{"compound": "FePtAs6", "space_group": "C2/m", "method": "DFT-r2SCAN", "principal EFG component Vzz at the Fe site [×10²¹ V/m²]": -1.44, "electric field gradient asymmetry η at the iron nucleus": 0.79}
{"compound": "TlIn2VCl6", "space_group": "P21/c", "method": "r²SCAN+U+rVV10", "principal EFG component Vzz at the V site [×10²¹ V/m²]": 6.44, "electric field gradient asymmetry η at the vanadium nucleus": 0.83, "V quadrupolar coupling constant CQ (absolute value) [MHz]": 8.10, "highest ν_NQR(V) [MHz]": 1.61}
{"compound": "CaMg3In2", "space_group": "C2/m", "method": "DFT-r2SCAN", "principal EFG component Vzz at the Ca site [×10²¹ V/m²]": 0.62, "electric field gradient asymmetry η at the calcium nucleus": 0.21, "Ca quadrupolar coupling constant CQ (absolute value) [MHz]": 0.608, "highest ν_NQR(Ca) [MHz]": 0.130}
{"compound": "Ba2Pd6ZnP", "space_group": "R-3m", "method": "DFT-r2SCAN", "principal EFG component Vzz at the Ba site [×10²¹ V/m²]": -3.60, "electric field gradient asymmetry η at the barium nucleus": 0.00, "Ba quadrupolar coupling constant CQ (absolute value) [MHz]": 20.6, "highest ν_NQR(Ba) [MHz]": 10.3, "principal EFG component Vzz at the Zn site [×10²¹ V/m²]": -12.7, "electric field gradient asymmetry η at the zinc nucleus": 0.00}
{"compound": "BaLaGa", "space_group": "P4/nmm", "method": "r²SCAN+rVV10", "principal EFG component Vzz at the Ga site [×10²¹ V/m²]": -3.55, "Ga quadrupolar coupling constant CQ (absolute value) [MHz]": 14.7, "highest ν_NQR(Ga) [MHz]": 7.33}
{"compound": "Ca2Mn2C2N", "space_group": "C2/m", "method": "DFT-r2SCAN", "principal EFG component Vzz at the Ca site [×10²¹ V/m²]": 2.62, "electric field gradient asymmetry η at the calcium nucleus": 0.61, "Ca quadrupolar coupling constant CQ (absolute value) [MHz]": 2.58, "highest ν_NQR(Ca) [MHz]": 0.531, "principal EFG component Vzz at the Mn site [×10²¹ V/m²]": 4.06, "electric field gradient asymmetry η at the manganese nucleus": 0.33}
{"compound": "BaSrMgRh", "space_group": "R3m", "method": "r²SCAN+rVV10", "principal EFG component Vzz at the Rh site [×10²¹ V/m²]": 2.39, "electric field gradient asymmetry η at the rhodium nucleus": 0.00}
{"compound": "YRuB", "space_group": "P-6m2", "method": "DFT-r2SCAN", "principal EFG component Vzz at the Y site [×10²¹ V/m²]": -7.98, "electric field gradient asymmetry η at the yttrium nucleus": 0.00, "principal EFG component Vzz at the Ru site [×10²¹ V/m²]": -1.26, "electric field gradient asymmetry η at the ruthenium nucleus": 0.00, "Ru quadrupolar coupling constant CQ (absolute value) [MHz]": 14.0, "highest ν_NQR(Ru) [MHz]": 4.20}
{"compound": "Y2ScPd9", "space_group": "P4/mmm", "method": "DFT-r2SCAN", "principal EFG component Vzz at the Y site [×10²¹ V/m²]": 0.00, "principal EFG component Vzz at the Sc site [×10²¹ V/m²]": -0.13, "electric field gradient asymmetry η at the scandium nucleus": 0.00, "Sc quadrupolar coupling constant CQ (absolute value) [MHz]": 0.708, "highest ν_NQR(Sc) [MHz]": 0.152}
{"compound": "YMg4Cu2", "space_group": "Cmmm", "method": "DFT-r2SCAN", "principal EFG component Vzz at the Y site [×10²¹ V/m²]": 3.88, "electric field gradient asymmetry η at the yttrium nucleus": 0.08, "principal EFG component Vzz at the Cu site [×10²¹ V/m²]": -1.97, "electric field gradient asymmetry η at the copper nucleus": 0.02, "Cu quadrupolar coupling constant CQ (absolute value) [MHz]": 10.5, "highest ν_NQR(Cu) [MHz]": 5.23}
{"compound": "PdMo6Te6", "space_group": "C2", "method": "r²SCAN+rVV10", "principal EFG component Vzz at the Pd site [×10²¹ V/m²]": -2.23, "electric field gradient asymmetry η at the palladium nucleus": 0.07, "Pd quadrupolar coupling constant CQ (absolute value) [MHz]": 35.6, "highest ν_NQR(Pd) [MHz]": 10.7}
{"compound": "Cs2PbS2", "space_group": "P21/c", "method": "r²SCAN+rVV10", "principal EFG component Vzz at the Pb site [×10²¹ V/m²]": 23.2, "electric field gradient asymmetry η at the lead nucleus": 0.85}